Computed values

[DFT-r2SCAN] Fe13Co3 (space group Pm-3m): unit cell volume (16 atoms) = 183.5 Å³
[DFT-r2SCAN] ScUO4 (space group C2/c): unit cell volume (Z = 4) = 292.8 Å³, volume per atom = 12.20 Å³
[SevenNet-0 (machine-learned potential)] Ta6AlGa (space group P-4m2): unit cell volume = 280.9 Å³, number of formula units Z = 2
[SevenNet-0 (machine-learned potential)] TiMoPtAl (space group Pmmm): unit cell volume = 60.60 Å³, number of formula units Z = 1
[DFT-PBE] Rb2MnGaO4 (space group I-4): unit cell volume = 266.2 Å³, number of formula units Z = 2
[PBEsol+D3(BJ)] NaTl-type LiGa: unit cell volume = 224.8 Å³, number of formula units Z = 8, volume per atom = 14.05 Å³
[DFT-PBEsol] Al2Ga2P3As (space group Amm2): unit cell volume = 335.1 Å³, number of formula units Z = 2
[DFT (LDA)] wurtzite InN (space group P63mc): unit cell volume (4 atoms) = 60.20 Å³
[MACE-MPA-0+D3(BJ) (machine-learned potential)] ordered Sn0.75Si0.25S2 (space group C2/m): unit cell volume (24 atoms) = 509.2 Å³
[r2SCAN+U] HgMnTeO6 (space group P312): unit cell volume = 111.0 Å³, number of formula units Z = 1, volume per atom = 12.33 Å³
[HSEsol] Ce4Mn4Si3Ge (space group I4mm): unit cell volume = 428.5 Å³, number of atoms in the cell = 24, volume per atom = 17.86 Å³
[DFT (LDA)] ordered Mg0.2Cd0.8Te (space group I-4m2): unit cell volume (20 atoms) = 669.3 Å³
[DFT-r2SCAN] Ca2TiVO6 (space group P4/mmm): unit cell volume = 111.7 Å³, number of atoms in the cell = 10, volume per atom = 11.17 Å³
[DFT-r2SCAN] Ti2CuAl (space group P4/mmm): unit cell volume (8 atoms) = 120.5 Å³
[optB88-vdW] HfSSe (space group P2/m): unit cell volume (6 atoms) = 144.3 Å³
[DFT (LDA)] BaAg2Ge3 (space group P6/mmm): unit cell volume (6 atoms) = 127.4 Å³, volume per atom = 21.23 Å³
[DFT-r2SCAN] SrAl2HfO6 (space group P4/mmm): unit cell volume = 99.28 Å³, number of atoms in the cell = 10
[DFT-PBEsol] Sr3PbO5 (space group P-43m): unit cell volume = 165.1 Å³, number of atoms in the cell = 9, volume per atom = 18.35 Å³
[MS-PBEl] Ta6C (space group P-31m): unit cell volume (7 atoms) = 115.3 Å³
[r2SCAN+rVV10] Rb3SbCl6 (space group Fm-3m): unit cell volume = 1442 Å³, number of formula units Z = 4
[MACE-MPA-0 (machine-learned potential)] Ta2VCN2 (space group Amm2): unit cell volume (12 atoms) = 133.0 Å³, volume per atom = 11.08 Å³
[DFT-r2SCAN] Th2NiSnN2As2 (space group P-4m2): unit cell volume (Z = 1) = 152.6 Å³
[DFT-HSE06] ordered Mg0.8Cd0.2Te (space group I-4m2): unit cell volume = 682.0 Å³, number of atoms in the cell = 20, volume per atom = 34.10 Å³
[DFT-PBEsol] IrCu (space group P4/nmm): unit cell volume (4 atoms) = 51.26 Å³
[MACE-MPA-0 (machine-learned potential)] GeO2 (space group R32): unit cell volume (hexagonal axes, Z = 9) = 529.3 Å³
[DFT-HSE06] SrAuH (space group P4/nmm): unit cell volume = 124.1 Å³, number of atoms in the cell = 6
[PET-MAD-S 1.6 (machine-learned potential)] W3Al2Si4 (space group C2): unit cell volume = 248.4 Å³, number of atoms in the cell = 18
[SG4] Cd2Hg2SeS2Te (space group Pm): unit cell volume = 225.2 Å³, number of formula units Z = 1, volume per atom = 28.15 Å³
[SCAN+rVV10] Sn2Ge3Si3 (space group Amm2): unit cell volume = 387.3 Å³, number of formula units Z = 2
[HSE06+D3] BI3 (space group P63/m) (remark: doubtful: two programs disagree under rev-vdW-DF2): unit cell volume (Z = 2) = 349.6 Å³
[DFT-PBEsol] Mn2AlAu (space group P4/mmm): unit cell volume (4 atoms) = 55.55 Å³, volume per atom = 13.89 Å³
[rev-vdW-DF2] C3S2 (space group Cmce): unit cell volume = 410.5 Å³, number of formula units Z = 4, volume per atom = 20.53 Å³